DFT results

r2SCAN+rVV10 gives La4Sb2PN2 [No. 12] an elastic stiffness C46 of -2.5 GPa.

DFT (r2SCAN) gives Ag2Pd(SO4)2 [P-1] an elastic stiffness C44 of 12.1 GPa, an elastic stiffness C55 of 7.1 GPa, an elastic stiffness C66 of 5.3 GPa, an elastic stiffness C14 of -7.1 GPa, an elastic stiffness C15 of 8.5 GPa and an elastic stiffness C16 of 5.3 GPa.

DFT (r2SCAN) predicts that Ca4Zn2Ga [No. 166] has an elastic stiffness C11 of 55.3 GPa, an elastic stiffness C12 of 21.5 GPa, an elastic stiffness C13 of 13.2 GPa, an elastic stiffness C33 of 55.7 GPa, an elastic stiffness C44 of 16.5 GPa and an elastic stiffness C14 of -2.1 GPa.

r2SCAN+U gives PbFe3(PO4)(SO4)(OH)6 [No. 160] an elastic stiffness C11 of 150 GPa, an elastic stiffness C12 of 43.2 GPa, an elastic stiffness C13 of 41.6 GPa, an elastic stiffness C33 of 109 GPa, an elastic stiffness C44 of 44.4 GPa and an elastic stiffness C14 of -1.4 GPa.

DFT (r2SCAN) gives Mn4FeZnN2 [No. 187] an elastic stiffness C11 of 219 GPa, an elastic stiffness C12 of 45.8 GPa, an elastic stiffness C13 of 48.4 GPa, an elastic stiffness C33 of 239 GPa and an elastic stiffness C44 of 85.0 GPa.

DFT (r2SCAN) predicts that Na11Li5Ba14N6 [No. 216] has an elastic stiffness C11 of 18.4 GPa, an elastic stiffness C12 of 5.0 GPa and an elastic stiffness C44 of 3.7 GPa.

r2SCAN+rVV10 gives Nb2PtS6 [No. 12] an elastic stiffness C11 of 43.9 GPa, an elastic stiffness C12 of 12.5 GPa, an elastic stiffness C13 of 20.5 GPa, an elastic stiffness C22 of 191 GPa, an elastic stiffness C23 of 34.2 GPa and an elastic stiffness C33 of 187 GPa.

DFT (r2SCAN) predicts that Sc2InC [No. 166] has an elastic stiffness C11 of 188 GPa, an elastic stiffness C12 of 61.2 GPa, an elastic stiffness C13 of 29.7 GPa, an elastic stiffness C33 of 188 GPa, an elastic stiffness C44 of 40.2 GPa and an elastic stiffness C14 of 17.5 GPa.

DFT (r2SCAN) gives Y2Cu4GaAl3 [No. 115] an elastic stiffness C11 of 167 GPa, an elastic stiffness C12 of 52.4 GPa, an elastic stiffness C13 of 82.6 GPa, an elastic stiffness C33 of 145 GPa, an elastic stiffness C44 of 40.1 GPa and an elastic stiffness C66 of 43.8 GPa.

r2SCAN+rVV10 gives Ba2TiTe4 [No. 11] an elastic stiffness C46 of -3.0 GPa.

r2SCAN+rVV10 gives ZnIn2Se2S2 [No. 5] an elastic stiffness C44 of 29.1 GPa, an elastic stiffness C55 of 10.2 GPa, an elastic stiffness C66 of 27.9 GPa, an elastic stiffness C15 of -0.3 GPa, an elastic stiffness C25 of 0.0 GPa and an elastic stiffness C35 of 1.2 GPa.

DFT (r2SCAN) predicts that NaNO [P21/c] has an elastic stiffness C11 of 106 GPa, an elastic stiffness C12 of 38.3 GPa, an elastic stiffness C13 of 24.3 GPa, an elastic stiffness C22 of 78.4 GPa, an elastic stiffness C23 of 28.2 GPa and an elastic stiffness C33 of 58.0 GPa.

DFT (r2SCAN) predicts that Sr2BiVO6 [No. 36] has an elastic stiffness C11 of 118 GPa, an elastic stiffness C12 of 24.8 GPa, an elastic stiffness C13 of 51.0 GPa, an elastic stiffness C22 of 68.3 GPa, an elastic stiffness C23 of 40.4 GPa and an elastic stiffness C33 of 152 GPa.

DFT (r2SCAN) predicts that Sc5AgAu4 [No. 123] has an elastic stiffness C11 of 147 GPa, an elastic stiffness C12 of 91.8 GPa, an elastic stiffness C13 of 91.4 GPa, an elastic stiffness C33 of 145 GPa, an elastic stiffness C44 of 53.3 GPa and an elastic stiffness C66 of 53.3 GPa.

DFT (r2SCAN) predicts that CaLaPtZn [No. 38] has an elastic stiffness C44 of 21.8 GPa, an elastic stiffness C55 of 28.9 GPa and an elastic stiffness C66 of 29.3 GPa.

r2SCAN+rVV10 gives C3H5N2NaO4S [P21/c] an elastic stiffness C46 of 2.7 GPa.

r2SCAN+U gives BaMnIrO6 [No. 149] an elastic stiffness C11 of 200 GPa, an elastic stiffness C12 of 97.4 GPa, an elastic stiffness C13 of 62.3 GPa, an elastic stiffness C33 of 122 GPa, an elastic stiffness C44 of 35.9 GPa and an elastic stiffness C15 of -15.9 GPa.

DFT (r2SCAN) gives MgRh3Al2 [No. 164] an elastic stiffness C11 of 331 GPa, an elastic stiffness C12 of 113 GPa, an elastic stiffness C13 of 112 GPa, an elastic stiffness C33 of 329 GPa, an elastic stiffness C44 of 108 GPa and an elastic stiffness C14 of -0.2 GPa.

DFT (r2SCAN) predicts that HfSn(PO4)2 [No. 12] has an elastic stiffness C44 of 48.4 GPa, an elastic stiffness C55 of 36.3 GPa, an elastic stiffness C66 of 41.6 GPa, an elastic stiffness C15 of 24.8 GPa, an elastic stiffness C25 of 28.6 GPa and an elastic stiffness C35 of 17.8 GPa.

DFT (r2SCAN) gives CuNiCoS4 [No. 74] an elastic stiffness C44 of 55.1 GPa, an elastic stiffness C55 of 53.0 GPa and an elastic stiffness C66 of 49.1 GPa.

DFT (r2SCAN) predicts that BaIr2O6 [No. 146] has an elastic stiffness C15 of -2.5 GPa.

DFT (r2SCAN) predicts that bismuth titanium niobate (Bi3TiNbO9) [No. 4] has an elastic stiffness C44 of 53.5 GPa, an elastic stiffness C55 of 66.6 GPa, an elastic stiffness C66 of 46.2 GPa, an elastic stiffness C15 of -4.3 GPa, an elastic stiffness C25 of -3.0 GPa and an elastic stiffness C35 of -0.7 GPa.

DFT (r2SCAN) predicts that La12In3Sn [No. 123] has an elastic stiffness C11 of 60.7 GPa, an elastic stiffness C12 of 24.8 GPa, an elastic stiffness C13 of 25.8 GPa, an elastic stiffness C33 of 61.4 GPa, an elastic stiffness C44 of 27.3 GPa and an elastic stiffness C66 of 27.8 GPa.

r2SCAN+rVV10 gives Ba3SrNi [No. 9] an elastic stiffness C11 of 23.6 GPa, an elastic stiffness C12 of 2.8 GPa, an elastic stiffness C13 of 8.0 GPa, an elastic stiffness C22 of 23.4 GPa, an elastic stiffness C23 of 7.5 GPa and an elastic stiffness C33 of 17.9 GPa.